Crystal	Space group	Functional	Remark	Result
RbBaAs	P$\bar{6}$2m	r²SCAN	-	unit cell volume (9 atoms) 336.6 Å³
Zr$_2$Nb$_3$C$_4$O	R$\bar{3}$m	PBEsol	-	volume of the unit cell (hexagonal axes, Z = 3) 345.3 Å³
TaGaAl$_2$	I4/mmm	PBEsol	-	unit-cell volume 124.2 Å³; number of formula units Z 2; volume per atom 15.53 Å³
SrIn2RuO6	R3	r²SCAN	-	cell volume V (hexagonal axes) 3000 Å³; number of atoms in the cell 240; volume per atom 12.50 Å³
MoOs3	Pmmn	HSE06	-	unit cell volume (8 atoms) 113.3 Å³
Ba$_4$As$_2$BrI	R$\bar{3}$m	SevenNet-0 (machine-learned potential)	-	cell volume V (hexagonal axes, 24 atoms) 985.0 Å³; volume per atom 41.04 Å³
La$_3$Mn$_2$N$_5$	Immm	PET-OMat-S (machine-learned potential)	not the ground state	volume of the conventional unit cell (20 atoms) 286.2 Å³; volume per atom 14.31 Å³
AcS	P63/mmc	r²SCAN+rVV10	-	unit cell volume 115.1 Å³; number of formula units Z 2; volume per atom 28.78 Å³